Simulation summary

Ni3InSi2 (space group P6/mmm) by AM05 -> unit cell volume (6 atoms) 81.81 Å³
K3Ga3SeS2Te3 (space group P1) by LDA -> cell volume (Z = 1) 320.7 Å³
Al2V2Re2O15 (space group R-3m) by LDA -> conventional cell volume (hexagonal axes, 63 atoms) 974.0 Å³
C4O2Se4 (space group P2_1/c) by rVV10 -> unit cell volume 376.6 Å³, number of atoms in the cell 20, volume per atom 18.83 Å³
PbZrO3 (space group P4mm) by rVV10 -> conventional cell volume 75.05 Å³, number of formula units Z 1
Zn4SeTe3 (space group R3m) by r2SCAN -> cell volume V (hexagonal axes, 24 atoms) 650.2 Å³
Ba2H3Br (space group P-3m1) by r2SCAN -> conventional cell volume (6 atoms) 131.2 Å³
Ti5Hf (space group Amm2) by PBEsol -> volume of the conventional unit cell 210.0 Å³, number of atoms in the cell 12
CaCl2 (space group R-3m) by vdW-DF3-opt1 -> cell volume V (hexagonal axes, 18 atoms) 478.9 Å³
LaY2Al3 (space group P4/mmm) by r2SCAN -> unit-cell volume (6 atoms) 148.7 Å³, volume per atom 24.78 Å³
HfRuCoSi (space group F-43m) by OFR2 -> volume of the conventional unit cell 218.6 Å³, number of formula units Z 4, volume per atom 13.66 Å³
HgAl2(PO4)2 (space group I-42m) by r2SCAN -> conventional cell volume 992.7 Å³, number of atoms in the cell 52
C49 TiSi2 (space group Cmcm) by PET-MAD-S 1.6 (machine-learned potential) -> unit cell volume (Z = 4) 169.5 Å³
Cd2Mg3STe4 (space group R3m) by PET-MAD-S 1.6+D3(BJ) (machine-learned potential) -> unit-cell volume (hexagonal axes) 947.3 Å³, number of atoms in the cell 30, volume per atom 31.58 Å³
GeSi3 (space group P3m1) by PBEsol -> unit-cell volume (4 atoms) 82.97 Å³
C9H11NS3 (space group P1) by HSE06+D3 -> unit-cell volume 277.0 Å³, number of formula units Z 1
ZrGeO4 (space group Pmn21) by PBE -> unit cell volume (12 atoms) 226.1 Å³, volume per atom 18.84 Å³
BaGdCuSe2S (space group Cmcm) by r2SCAN+rVV10 -> unit cell volume (Z = 4) 590.6 Å³
PbUO2F6 (space group R-3) by r2SCAN -> cell volume V (hexagonal axes) 429.0 Å³, number of formula units Z 3
Sb2B2P3As (space group P3m1) by rSCAN -> cell volume V 148.2 Å³, number of atoms in the cell 8, volume per atom 18.52 Å³
VGeSi (space group F222) by PET-OMat-S (machine-learned potential) -> conventional cell volume (Z = 8) 331.5 Å³
SrSe2 (space group I4/mmm) by SevenNet-0 (machine-learned potential) -> conventional cell volume 187.2 Å³, number of atoms in the cell 6
In2AlGaP2As2 (space group C2) by PET-OMat-S (machine-learned potential) -> unit-cell volume (16 atoms) 398.7 Å³
beta-MoSi2 by LDA -> conventional cell volume (Z = 3) 117.3 Å³
Lu2AgLiS4 (space group Pm) by PET-OMAD-S (machine-learned potential) -> volume of the unit cell 167.4 Å³, number of atoms in the cell 8
Bi2ScO4Cl (space group P4/mmm) by r2SCAN+rVV10 -> unit cell volume (8 atoms) 123.9 Å³
Ru3HgC (space group Pm-3m) by PET-OMat-S (machine-learned potential) -> unit cell volume 69.01 Å³, number of formula units Z 1
K2Si4O9 (space group P6_3/m) by rVV10 -> volume of the unit cell 369.3 Å³, number of formula units Z 2
MgBeZn2O4 (space group I-42m) by r2SCAN -> unit cell volume 165.9 Å³, number of atoms in the cell 16, volume per atom 10.37 Å³
PtNiSi (space group F-43m) by LDA -> volume of the conventional unit cell 166.6 Å³, number of atoms in the cell 12
MoPt2 (space group Immm) by HISS -> unit cell volume (Z = 2) 88.52 Å³
CoAg3C6As6 (space group P-31m) by LDA (remark: doubtful: it relaxed to a cell whose proportions differ from the given one's by over 8%) -> conventional cell volume 323.5 Å³, number of formula units Z 1, volume per atom 20.22 Å³